Computed values

| formula | symmetry | system | method | remark | result |
|---|---|---|---|---|---|
| C14H12ClCoN11 | P21 | - | r2SCAN+rVV10 | - | valence-band separation E$_{v1}$ − E$_{v2}$ within the VBM spin channel 0.05 eV |
| MnNiPtAl | F-43m | - | DFT-r2SCAN | - | Mn spin moment magnitude (with SOC) 3.84 Bohr magnetons; Ni spin moment magnitude (with SOC) 0.58 Bohr magnetons; Pt spin moment magnitude (with SOC) 0.26 Bohr magnetons; net spin magnetisation including spin-orbit coupling 4.68 μB per formula unit |
| C$_8$HN$_4$O$_2$Rb | P2$_1$/c | (101) slab, OH (out of C$_3$OH) termination above CN (out of CN$_2$), half a layer of Rb$_2$C$_8$O$_2$N$_2$, N (out of CN$_2$), 3 C (out of C$_3$OH) and N | r2SCAN+rVV10 | - | surface energy γ 0.18 J/m2 |
| BaSi2P2 | P42mc | holes | HSE06 with spin–orbit coupling | - | thermoelectric power (TEP) at 300 K with doping of 1e+18 per cubic centimetre 343 μV/K; thermoelectric power (TEP) at 300 K with doping of 1e+19 per cubic centimetre 161 μV/K; thermoelectric power (TEP) at 300 K with doping of 1e+20 per cubic centimetre 47 μV/K |
| Ba4MgSe5 | R-3m | - | DFT-HSE06 | - | theoretical bandgap energy 2.64 eV |
| Ti2NiAu | P4mm | - | DFT-r2SCAN | - | DOS near E$_F$ (about ±0.2 eV) 0.698 states/eV per atom; mean carrier speed at the Fermi energy 3.058 10⁵ m/s; unscreened plasma energy averaged over polarisation directions 3.762 eV; Drude plasma frequency for light polarized in the basal plane 4.086 eV; unscreened plasma frequency along c 3.012 eV; orientation-averaged ρλ product 12.89 10⁻¹⁶ Ω m² |
| FrKNaSb | P$\bar{3}$m1 | - | r2SCAN+rVV10 | - | average atomic basin volume of francium from Bader analysis 49.4 Å^3; average atomic basin volume of potassium from Bader analysis 26.0 Å^3; average atomic basin volume of sodium from Bader analysis 14.2 Å^3; average atomic basin volume of antimony from Bader analysis 76.4 Å^3 |
| B3 BeSe | - | - | a model fitted to full electron-phonon transport (PBEsol, on bands fitted to HSE06's, with spin-orbit coupling) | - | peak directionally averaged thermoelectric power factor for holes, predicted by a model fit to full matrix elements 30 μW/(cm K²) |
| HfZrTi$_2$Se$_8$ | - | 2D sheet, +1% uniaxial strain in its plane, at right angles to a shortest lattice vector, other dimensions held | DFT-HSE06 | - | average distance from each atom to its closest neighbor 2.587 Å; thickness between the outermost atoms 3.091 Å; minimum first-shell distance around Ti 2.571 Å; d$_{max}$ from Ti to its first coordination shell 2.575 Å |
| MnInO$_3$ | P$\bar{1}$ | - | r2SCAN+U | - | shear modulus 71.2 GPa; Young's modulus E 187 GPa; Poisson's coefficient ν 0.31; D$_{calc}$ 6.24 g cm⁻³; bulk modulus under hydrostatic loading 159 GPa; elastic anisotropy (universal index) 0.35 |
| Na$_2$MgSi$_5$O$_{12}$ | P2/c | hole transport | r2SCAN with spin–orbit coupling | The holes are so heavy that they may hop rather than move in bands, which the calculation assumes | peak τ-scaled power factor σS²/τ at 300 K 5.3 ×10¹⁰ W/(m K² s); peak τ-scaled power factor σS²/τ at 600 K 6.7 ×10¹⁰ W/(m K² s); peak τ-scaled power factor σS²/τ at 900 K 7.0 ×10¹⁰ W/(m K² s) |
| CdO | I4/m | +1.2% uniaxial strain along [100] | DFT-HSE06 | - | lowest zone-center optical phonon frequency (negative if imaginary) 43.06 cm-1 |
| Pb3Se2S | P63/mmc | - | r2SCAN+rVV10 | - | E$_{form}$ -0.64 eV atom⁻¹ |
| Ca$_6$Cu$_6$BiSbP$_4$ | Amm2 | - | r2SCANh | - | D$_{calc}$ 4.89 g cm⁻³; decomposition energy ΔE$_d$ (compound minus competing phases) 31 meV atom⁻¹ |
| SrNi$_4$O$_8$ | R$\bar{3}$m | - | r2SCANh | - | mean atomic volume 12.6 Å3/atom |
| RbPbIrCl$_6$ | P$\bar{3}$1c | - | r2SCAN+rVV10 | - | E$_{form}$ -1.29 eV atom⁻¹ |
| Hf$_2$TaAg | P4/mmm | - | DFT-r2SCAN | - | average atomic basin volume of hafnium from Bader analysis 16.9 Å^3; average atomic basin volume of tantalum from Bader analysis 22.8 Å^3; average atomic basin volume of silver from Bader analysis 22.9 Å^3 |
| CuRhO$_2$ | P6$_3$/mmc | - | r2SCAN shifted to the HSE06 gap | - | ordinary refractive index at 589 nm 3.02; refractive index at 589 nm for light polarized along c 2.88 |
| K$_3$AgF$_7$ | Cm | - | DFT-r2SCAN | - | valence-band separation E$_{v1}$ − E$_{v2}$ within the VBM spin channel 0.00 eV; energy separation between the spin-up and spin-down valence-band maxima 0.01 eV |
| CoRh3 | P63/mmc | - | DFT-r2SCAN | - | Drude plasma frequency 5.46 eV; Fermi-surface rms average of v$_F$ 4.48 ×10⁵ m/s; product of resistivity and mean free path 7.95 ×10⁻¹⁶ Ω m²; minimum plasma frequency 4.87 eV; ħω_p (max) 5.73 eV; resistivity–mean free path product along the best axis 7.45 ×10⁻¹⁶ Ω m² |
| C$_{20}$H$_{15}$FN$_2$O$_2$ | P$\bar{1}$ | - | r2SCAN+rVV10 | - | effective mass of electrons 17.00 m_0 |
| La$_3$Ga$_2$Si$_4$ | C2/m | - | DFT-r2SCAN | - | E$_{form}$ -0.75 eV atom⁻¹ |
| D022 VAl$_3$ | I4/mmm | - | DFT-r2SCAN | - | α$_a$ (300 K) 8.6 ppm/°C; coefficient of linear thermal expansion (CLTE) parallel to b at 300 K 8.6 ppm/°C; lattice thermal expansion coefficient (1/c)(dc/dT) at 300 K 10.7 ppm/°C |
| Y$_3$CuSnS$_7$ | P6$_3$ | electrons in the conduction band | r2SCAN with spin–orbit coupling | - | thermoelectric power (TEP) at 600 K with doping of 1e+18 per cubic centimetre -642 μV/K; thermoelectric power (TEP) at 600 K with doping of 1e+19 per cubic centimetre -444 μV/K; thermoelectric power (TEP) at 600 K with doping of 1e+20 per cubic centimetre -251 μV/K; thermoelectric power (TEP) at 600 K with doping of 1e+21 per cubic centimetre -82 μV/K |
| Li2NbN2 | P-3m1 | - | r2SCAN+D4 | - | shear modulus 129 GPa; Young's modulus E 302 GPa |
| SrNb$_2$F$_{11}$ | Ibam | - | DFT-r2SCAN | - | Sr 4d contribution to N(E$_F$) in states per eV per Sr atom 0.006; Nb 4d contribution to N(E$_F$) in states per eV per Nb atom 0.45; F 2p contribution to N(E$_F$) in states per eV per F atom 0.024 |
| SrSi(BO$_3$)$_2$ | R$\bar{3}$ | - | DFT-HSE06 | - | theoretical bandgap energy 7.51 eV |
| CuMgInTe$_3$ | Cm | F on the Te site, site 2a at 0.84 0 0.6 | r2SCAN+rVV10 with HSE06 band edges | - | number of unpaired electrons in the +1 charge state 0.00; number of unpaired electrons in the 0 charge state 1; number of unpaired electrons in the -1 charge state 0.00 |
| Cu$_2$HgPbS$_4$ | I$\bar{4}$2m | at 1 GPa | DFT-PBEsol | without LO-TO splitting | highest optical phonon frequency at Γ 299 cm-1 |
| Nd$_3$TaO$_7$ | C222$_1$ | - | DFT-r2SCAN | 4f levels left out | band gap pressure coefficient 3.0 meV/GPa; theoretical hydrostatic deformation potential of the gap (dE_g/dlnV) -0.40 eV; bulk modulus under hydrostatic loading 132 GPa |
| Cs2CeNp2S6 | C2/m | - | r2SCAN+rVV10 shifted to the HSE06 gap | - | theoretical absorption edge offset above E$_g$ 0.00 eV; E$_{onset}$ (direct absorption, α = 10/μm) 2.18 eV; linear absorption coefficient (direct transitions, 589 nm) 1.2 per μm; maximum theoretical PV efficiency for a 0.5-micrometer-thick absorber (direct absorption only) 22.5 % |
| Ba$_2$SrTeO$_6$ | R$\bar{3}$ | La on the Sr site | r2SCAN with HSE06 band edges | - | number of unpaired electrons in the +1 charge state 0.00; number of unpaired electrons in the 0 charge state 1; number of unpaired electrons in the -1 charge state 0.00 |